Calculated properties

* Rb3MoO3F3 (space group R3): r2SCAN energy above the convex hull 0.0 meV/atom, atomisation energy per atom 4.56 eV per atom, ρ 4.00 g cm⁻³
* monoclinic Mg$_{8}$PdPt$_{2}$ (space group C2/m, no. 12): r2SCAN relative mass loss Δm/m$_{0}$ for the first Mg removal step 3.5 %
* monoclinic RbCrCl$_{3}$ (space group C2/c, no. 15): r2SCAN+U+rVV10 and HSE06 centre of the most intense infrared absorption band 312 cm^-1, absolute infrared intensity of the most intense band 110 km/mol, total IR intensity 532 km/mol, frequency of the highest polar LO mode 341 cm^-1
* orthorhombic FeZn$_{2}$ (space group Cmcm, no. 63), (001) slab, 4.2 Å slab: r2SCAN+rVV10 spin polarisation near the Fermi level -37.99 %, maximum site-projected spin moment 3.074 μB
* trigonal GaAlSeS (space group P3m1, no. 156): r2SCAN and r2SCAN+rVV10 (remark: signs depend on the cell's orientation) clamped-ion electro-optic coefficient r$_{33}$ -1.39 pm/V, clamped-ion electro-optic coefficient r$_{22}$ -0.98 pm/V, clamped-ion electro-optic coefficient r$_{51}$ 0.66 pm/V, clamped-ion electro-optic coefficient r$_{13}$ 0.50 pm/V
* C12H8MnN4S2 (space group C2/c): r2SCAN+rVV10 second-order elastic constant C$_{11}$ 17.0 GPa, second-order elastic constant C$_{12}$ 10.5 GPa, second-order elastic constant C$_{13}$ 8.8 GPa, second-order elastic constant C$_{22}$ 30.5 GPa, second-order elastic constant C$_{23}$ 12.3 GPa, second-order elastic constant C$_{33}$ 24.6 GPa
* tetragonal Hf$_{5}$NbZn$_{4}$ (space group P4/mmm, no. 123): r2SCAN density of states at the Fermi energy 0.67 per eV per atom
* tetragonal Sc$_{3}$Cu$_{2}$Au (space group P4/mmm, no. 123): r2SCAN reflectivity (450 nm) 28 %, reflectivity (550 nm) 35 %, reflectivity (633 nm) 49 %, reflectivity (650 nm) 51 %
* orthorhombic NbMo$_{2}$C (space group Cmcm, no. 63): HSE06 lowest zone-centre optic mode frequency (negative when imaginary) 94.73 cm^-1
* monoclinic Ca$_{5}$Bi$_{2}$ (space group C2/c, no. 15): r2SCAN+rVV10 mean Bader basin volume V$_{Bader}$ of Ca 24.4 Å^3, mean Bader basin volume V$_{Bader}$ of Bi 61.7 Å^3
* Sc2S2IBr (space group Pmm2): HSE06 calculated minimum direct energy gap 2.75 eV, calculated E$_{g}$ (with SOC) 2.56 eV, calculated direct band gap with SOC 2.62 eV
* triclinic K$_{2}$VSeS$_{2}$ (space group P$\bar{1}$, no. 2): r2SCAN+rVV10 electric field gradient V$_{zz}$ at V 6.05 ×10²¹ V/m², (V$_{xx}$ − V$_{yy}$)/V$_{zz}$ at the V site 0.48, V NQCC (absolute value) 7.61 MHz, frequency of the uppermost V NQR line 1.59 MHz, electric field gradient V$_{zz}$ at Se -3.40 ×10²¹ V/m², (V$_{xx}$ − V$_{yy}$)/V$_{zz}$ at the Se site 0.61
* Cu2ZnSiS4 (space group Pmn21): r2SCAN dE_g/dT due to thermal expansion at 300 K -0.12 meV/K, implicit (lattice dilation) part of the zero-point bandgap correction -31 meV, lattice-expansion term of the band-gap renormalisation at 300 K -49 meV
* tetragonal LaPdAuAl$_{2}$ (space group P4/nmm, no. 129): r2SCAN Fermi-level DOS projected onto La 5d orbitals (per eV per La atom) 1.19, Fermi-level DOS projected onto La 4f orbitals (per eV per La atom) 0.10, Fermi-level DOS projected onto Pd 4d orbitals (per eV per Pd atom) 0.22, Fermi-level DOS projected onto Au 5d orbitals (per eV per Au atom) 0.12, Fermi-level DOS projected onto Al 3p orbitals (per eV per Al atom) 0.72
* monoclinic tin(II) oxalate (space group C2/c, no. 15): r2SCAN+rVV10 ΔH$_{f}$ -1.28 eV per atom
* Y2NiSb4 (space group P-4m2): r2SCAN+rVV10 hyperbolic bandwidth 0.15 eV, mean interband ε″ (800–2500 nm) 35